| Crystal | Space group | System | Theory | Remark | Result |
|---|---|---|---|---|---|
| AgCu5 | Cmmm | - | r2SCAN | - | density ρ 9.467 g/cm³; mean nearest-neighbour distance 2.540 Å; lattice parameter a 3.675 Å; b lattice parameter 10.99 Å; lattice parameter c 3.697 Å; average nearest-neighbor distance at the 12-coordinate Ag site 2.631 Å |
| trigonal Cs3Cd2PaO6 | P-3m1 | - | HSE06 | - | calculated electronic band gap 2.87 eV |
| TbMg(110)/TiNb3O6(10-11) stack | - | - | r²SCAN+rVV10 | this method failed a lab check: work of separation | work of interfacial separation 2.20 J/m2 |
| orthorhombic MgTi2N3 | Immm | - | r2SCAN | - | heat of formation -1.70 eV atom⁻¹ |
| ZnSnP2 | P-4m2 | electrons | HSE06 + SOC | - | maximum PF/τ at room temperature with a Seebeck coefficient of at least 100 μV/K in magnitude 4.8 ×10¹⁰ W/(m K² s); maximum PF/τ at 600 K with a Seebeck coefficient of at least 100 μV/K in magnitude 15 ×10¹⁰ W/(m K² s); maximum PF/τ at 900 K with a Seebeck coefficient of at least 100 μV/K in magnitude 39 ×10¹⁰ W/(m K² s) |
| tetragonal La2Ir4GaAs3 | P-4m2 | - | r2SCAN | - | As 4p PDOS per atom integrated over occupied states 3.4; occupied As 4p band center relative to the Fermi level -4.99 eV |
| BaPt2S3 | P41212 | holes | HSE06 + SOC | - | Seebeck coefficient α for a doping density of 1e+18/cm³ at 600 K 652 μV/K; Seebeck coefficient α for a doping density of 1e+19/cm³ at 600 K 455 μV/K; Seebeck coefficient α for a doping density of 1e+20/cm³ at 600 K 269 μV/K; Seebeck coefficient α for a doping density of 1e+21/cm³ at 600 K 132 μV/K |
| orthorhombic CsVWO6 | Imma | - | HSE06 | - | calculated electronic band gap 2.86 eV |